{"formula": "CaMg2Pd2Sn2", "sg": "R-3m", "xc": "DFT-r2SCAN", "Mg quadrupolar coupling constant C_Q (absolute value) [MHz]": 4.33, "highest nuclear quadrupole resonance frequency of magnesium [MHz]": 1.30, "electric field gradient V_zz at Pd [×10²¹ V/m²]": 0.43, "EFG asymmetry parameter η at the Pd site": 0.00, "Pd quadrupolar coupling constant C_Q (absolute value) [MHz]": 6.92, "highest nuclear quadrupole resonance frequency of palladium [MHz]": 2.07}
{"formula": "monoclinic C7H6BrNO", "sg": "P2_1/c, #14", "xc": "r2SCAN+rVV10", "N quadrupolar coupling constant C_Q (absolute value) [MHz]": 5.19, "highest nuclear quadrupole resonance frequency of nitrogen [MHz]": 4.79, "electric field gradient V_zz at Br [×10²¹ V/m²]": 73.3, "EFG asymmetry parameter η at the Br site": 0.11, "Br quadrupolar coupling constant C_Q (absolute value) [MHz]": 547, "highest nuclear quadrupole resonance frequency of bromine [MHz]": 274}
{"formula": "tetragonal AlInZr", "sg": "I4_1/amd, #141", "xc": "DFT-r2SCAN", "In quadrupolar coupling constant C_Q (absolute value) [MHz]": 202, "highest nuclear quadrupole resonance frequency of indium [MHz]": 31.7, "electric field gradient V_zz at Al [×10²¹ V/m²]": 3.39, "EFG asymmetry parameter η at the Al site": 0.39, "Al quadrupolar coupling constant C_Q (absolute value) [MHz]": 12.0, "highest nuclear quadrupole resonance frequency of aluminum [MHz]": 3.50}
{"formula": "monoclinic Nb2Sc2C3", "sg": "C2/m, #12", "xc": "DFT-r2SCAN", "Nb quadrupolar coupling constant C_Q (absolute value) [MHz]": 105, "highest nuclear quadrupole resonance frequency of niobium [MHz]": 17.1}
{"formula": "rhombohedral AlZn2PdY4", "sg": "R-3m, #166", "xc": "DFT-r2SCAN", "Zn quadrupolar coupling constant C_Q (absolute value) [MHz]": 1.14, "highest nuclear quadrupole resonance frequency of zinc [MHz]": 0.341, "electric field gradient V_zz at Al [×10²¹ V/m²]": -0.55, "EFG asymmetry parameter η at the Al site": 0.00, "Al quadrupolar coupling constant C_Q (absolute value) [MHz]": 1.96, "highest nuclear quadrupole resonance frequency of aluminum [MHz]": 0.588}
{"formula": "tetragonal AlAu6Mg2", "sg": "P4_2/mnm, #136", "xc": "DFT-r2SCAN", "Al quadrupolar coupling constant C_Q (absolute value) [MHz]": 3.52, "highest nuclear quadrupole resonance frequency of aluminum [MHz]": 0.943}
{"formula": "cubic AlMn4Zr", "sg": "F-43m, #216", "xc": "DFT-r2SCAN", "Mn quadrupolar coupling constant C_Q (absolute value) [MHz]": 29.7, "highest nuclear quadrupole resonance frequency of manganese [MHz]": 8.16, "electric field gradient V_zz at Al [×10²¹ V/m²]": -0.37, "EFG asymmetry parameter η at the Al site": 0.00, "Al quadrupolar coupling constant C_Q (absolute value) [MHz]": 1.31, "highest nuclear quadrupole resonance frequency of aluminum [MHz]": 0.393}
{"formula": "monoclinic Ga3ZnMg", "sg": "P2_1/m, #11", "xc": "DFT-r2SCAN", "Zn quadrupolar coupling constant C_Q (absolute value) [MHz]": 7.19, "highest nuclear quadrupole resonance frequency of zinc [MHz]": 1.95}
{"formula": "rhombohedral Ta3MnMg3N8", "sg": "R-3m, #166", "xc": "DFT-r2SCAN", "Mn quadrupolar coupling constant C_Q (absolute value) [MHz]": 23.9, "highest nuclear quadrupole resonance frequency of manganese [MHz]": 7.16, "electric field gradient V_zz at Ta [×10²¹ V/m²]": -9.64, "EFG asymmetry parameter η at the Ta site": 0.66, "Ta quadrupolar coupling constant C_Q (absolute value) [MHz]": 739, "highest nuclear quadrupole resonance frequency of tantalum [MHz]": 151}
{"formula": "orthorhombic AlTi6Sb", "sg": "Amm2, #38", "xc": "DFT-r2SCAN", "Sb quadrupolar coupling constant C_Q (absolute value) [MHz]": 43.6, "highest nuclear quadrupole resonance frequency of antimony [MHz]": 12.1}
{"formula": "titanite-type TaAlCaO5", "xc": "DFT-r2SCAN", "Al quadrupolar coupling constant C_Q (absolute value) [MHz]": 3.12, "highest nuclear quadrupole resonance frequency of aluminum [MHz]": 0.855, "electric field gradient V_zz at Ta [×10²¹ V/m²]": 12.4, "EFG asymmetry parameter η at the Ta site": 0.14, "Ta quadrupolar coupling constant C_Q (absolute value) [MHz]": 948, "highest nuclear quadrupole resonance frequency of tantalum [MHz]": 203}
{"formula": "orthorhombic TiCrLi2O4", "sg": "Pnma, #62", "xc": "r2SCAN+U", "Ti quadrupolar coupling constant C_Q (absolute value) [MHz]": 34.6, "highest nuclear quadrupole resonance frequency of titanium [MHz]": 7.38}
{"formula": "rhombohedral Zn2Au2Mg2Ca", "sg": "R-3m, #166", "xc": "DFT-r2SCAN", "Mg quadrupolar coupling constant C_Q (absolute value) [MHz]": 0.317, "highest nuclear quadrupole resonance frequency of magnesium [MHz]": 0.095, "electric field gradient V_zz at Zn [×10²¹ V/m²]": 9.64, "EFG asymmetry parameter η at the Zn site": 0.00, "Zn quadrupolar coupling constant C_Q (absolute value) [MHz]": 28.4, "highest nuclear quadrupole resonance frequency of zinc [MHz]": 8.53}
{"formula": "tetragonal InZrRu2", "sg": "P4/mmm, #123", "xc": "DFT-r2SCAN", "Zr quadrupolar coupling constant C_Q (absolute value) [MHz]": 1.63, "highest nuclear quadrupole resonance frequency of zirconium [MHz]": 0.489, "electric field gradient V_zz at In [×10²¹ V/m²]": 5.39, "EFG asymmetry parameter η at the In site": 0.00, "In quadrupolar coupling constant C_Q (absolute value) [MHz]": 101, "highest nuclear quadrupole resonance frequency of indium [MHz]": 16.8}
{"formula": "monoclinic CsN2H6Te", "sg": "C2/c, #15", "xc": "r2SCAN+rVV10", "N quadrupolar coupling constant C_Q (absolute value) [MHz]": 3.59, "highest nuclear quadrupole resonance frequency of nitrogen [MHz]": 2.73, "electric field gradient V_zz at Te [×10²¹ V/m²]": 68.8, "EFG asymmetry parameter η at the Te site": 0.25}
{"formula": "orthorhombic Ir2Rh2CoCa2B4", "sg": "Fmmm, #69", "xc": "DFT-r2SCAN", "Co quadrupolar coupling constant C_Q (absolute value) [MHz]": 40.8, "highest nuclear quadrupole resonance frequency of cobalt [MHz]": 8.59, "electric field gradient V_zz at Rh [×10²¹ V/m²]": 6.06, "electric field gradient V_zz at B [×10²¹ V/m²]": 1.06, "EFG asymmetry parameter η at the B site": 0.76}
{"formula": "RbK2AgF6", "sg": "P21/c", "xc": "DFT-r2SCAN", "K quadrupolar coupling constant C_Q (absolute value) [MHz]": 2.42, "highest nuclear quadrupole resonance frequency of potassium [MHz]": 1.36, "electric field gradient V_zz at Ag [×10²¹ V/m²]": 1.02, "EFG asymmetry parameter η at the Ag site": 0.29}
{"formula": "BaCuBi", "sg": "P63/mmc", "xc": "r2SCAN+rVV10", "Cu quadrupolar coupling constant C_Q (absolute value) [MHz]": 40.8, "highest nuclear quadrupole resonance frequency of copper [MHz]": 20.4, "electric field gradient V_zz at Bi [×10²¹ V/m²]": -24.8, "EFG asymmetry parameter η at the Bi site": 0.00, "Bi quadrupolar coupling constant C_Q (absolute value) [MHz]": 254, "highest nuclear quadrupole resonance frequency of bismuth [MHz]": 42.3}
{"formula": "Sr2ZnAsP", "sg": "Cmc21", "xc": "r2SCAN+rVV10", "As quadrupolar coupling constant C_Q (absolute value) [MHz]": 83.6, "highest nuclear quadrupole resonance frequency of arsenic [MHz]": 44.6, "electric field gradient V_zz at P [×10²¹ V/m²]": 5.80, "EFG asymmetry parameter η at the P site": 0.90}
{"formula": "orthorhombic AlNi2Ca", "sg": "Pmmn, #59", "xc": "DFT-r2SCAN", "Ni quadrupolar coupling constant C_Q (absolute value) [MHz]": 12.6, "highest nuclear quadrupole resonance frequency of nickel [MHz]": 6.69, "electric field gradient V_zz at Al [×10²¹ V/m²]": 3.51, "EFG asymmetry parameter η at the Al site": 0.27, "Al quadrupolar coupling constant C_Q (absolute value) [MHz]": 12.5, "highest nuclear quadrupole resonance frequency of aluminum [MHz]": 3.68}
{"formula": "tetragonal Pt4NiBa2Sb3", "sg": "P-4m2, #115", "xc": "DFT-r2SCAN", "Ni quadrupolar coupling constant C_Q (absolute value) [MHz]": 13.2, "highest nuclear quadrupole resonance frequency of nickel [MHz]": 6.61}
{"formula": "cubic Ti3MnSr4O12", "sg": "Im-3m, #229", "xc": "r2SCAN+U", "Mn quadrupolar coupling constant C_Q (absolute value) [MHz]": 0.059, "highest nuclear quadrupole resonance frequency of manganese [MHz]": 0.018, "electric field gradient V_zz at Ti [×10²¹ V/m²]": 2.93, "EFG asymmetry parameter η at the Ti site": 0.00, "Ti quadrupolar coupling constant C_Q (absolute value) [MHz]": 17.5, "highest nuclear quadrupole resonance frequency of titanium [MHz]": 3.74}
{"formula": "orthorhombic CuDy2RbSe4", "sg": "Cmcm, #63", "xc": "r2SCAN+rVV10", "Cu quadrupolar coupling constant C_Q (absolute value) [MHz]": 13.7, "highest nuclear quadrupole resonance frequency of copper [MHz]": 7.83}
{"formula": "monoclinic CaZrAs2O8", "sg": "C2/m, #12", "xc": "DFT-r2SCAN", "Zr quadrupolar coupling constant C_Q (absolute value) [MHz]": 36.7, "highest nuclear quadrupole resonance frequency of zirconium [MHz]": 10.8, "electric field gradient V_zz at As [×10²¹ V/m²]": -8.39, "EFG asymmetry parameter η at the As site": 0.06, "As quadrupolar coupling constant C_Q (absolute value) [MHz]": 63.1, "highest nuclear quadrupole resonance frequency of arsenic [MHz]": 31.6}